Computed values

Within r2SCAN, Fe2As3Te (space group Pm) is found to have an energy above hull of 51 meV/atom, a cohesive energy of 3.44 eV/atom, a states at Fermi level of 0.23 per eV per atom, an unenhanced Sommerfeld coefficient of 3.24 mJ/(mol K²), a density of 7.58 g/cm³ and a formation energy with spin-orbit coupling of -0.073 eV/atom.
V4Sn2CN (space group P-3m1) was studied in r2SCAN, where its energy above hull equals 85 meV/atom, its cohesive energy equals 5.25 eV/atom, its states at Fermi level equals 0.53 per eV per atom, its unenhanced Sommerfeld coefficient equals 10.00 mJ/(mol K²), its density equals 7.11 g/cm³ and its formation energy with spin-orbit coupling equals -0.546 eV/atom.